Simulation summary

SrYAl₄ (F4̄3m) by DFT-r2SCAN -> conventional cell volume (24 atoms) 519.2 Å³
ZnAl2Se4 (P-42m) by DFT-PBEsol -> unit cell volume (Z = 1) 163.4 Å³
NbMo3V8 (P-4m2) by DFT-r2SCAN -> unit cell volume 172.6 Å³, number of atoms in the cell 12, volume per atom 14.39 Å³
Ta₆Ir₂Pt₅Sn₇ (P1) by DFT-r2SCAN -> unit-cell volume (20 atoms) 419.4 Å³
Sn₃Ge₅ (Cm) by DFT-PBEsol -> unit cell volume 433.5 Å³, number of formula units Z 2, volume per atom 27.09 Å³
RbTlSc₂Te₄ (P6̄m2) by HSEsol -> volume of the unit cell (Z = 1) 253.5 Å³
Hg₃Te₂Br₂ (I2₁3) by DFT-r2SCAN -> unit cell volume (28 atoms) 920.9 Å³, volume per atom 32.89 Å³
magnesium silicon nitride (P6̄m2) by DFT-PBE -> cell volume (4 atoms) 53.95 Å³
SnSi₃C₄ (P3m1) by GFN1-xTB (tight binding) -> volume of the unit cell 93.97 Å³, number of formula units Z 1
BaLaAl₄ (P6/mmm) by DFT-r2SCAN -> cell volume V (Z = 1) 171.8 Å³
SrSn₃Te₄ (R3̄m) by r2SCAN+rVV10 -> conventional cell volume (hexagonal axes, 24 atoms) 799.2 Å³
SrAl5Ga (P4mm) by DFT-PBEsol -> cell volume 148.7 Å³, number of atoms in the cell 7, volume per atom 21.24 Å³
Ag2InBS4 (I-4) by PET-OMat-S (machine-learned potential) -> volume of the unit cell (16 atoms) 329.5 Å³
YZn₄Ge₂ (Pnma) by DFT-r2SCAN -> volume of the conventional unit cell 501.8 Å³, number of atoms in the cell 28, volume per atom 17.92 Å³
SiSn (P6₃mc) by DFT-PBEsol -> unit cell volume 323.2 Å³, number of formula units Z 6
wolframite-type scandium orthoniobate (P2/c) by DFT-r2SCAN -> cell volume V 139.7 Å³, number of formula units Z 2
TaNbWZn (I4/mmm) by DFT-r2SCAN -> volume of the conventional unit cell (16 atoms) 262.8 Å³
InCoF₆ (R3̄) by DFT-r2SCAN -> unit cell volume (hexagonal axes, 24 atoms) 313.9 Å³
HgSnSeTe (P3m1) by r2SCAN+rVV10 -> conventional cell volume 259.9 Å³, number of atoms in the cell 8, volume per atom 32.49 Å³
Fe2Co2Ni5 (C2/m) by DFT-r2SCAN -> unit cell volume (18 atoms) 196.0 Å³, volume per atom 10.89 Å³
rubidium hexafluorogermanate (P4/mmm) by DFT-r2SCAN -> volume of the conventional unit cell 149.6 Å³, number of atoms in the cell 9
La₂S₂HF (P6̄m2) by SevenNet-l3i5 (machine-learned potential) -> cell volume 114.4 Å³, number of atoms in the cell 6
ZnSc₂SnN₄ (I4̄) by DFT (LDA) -> conventional cell volume (16 atoms) 216.5 Å³
Ir (P63/mmc) by DFT-PBE -> unit cell volume 58.09 Å³, number of atoms in the cell 4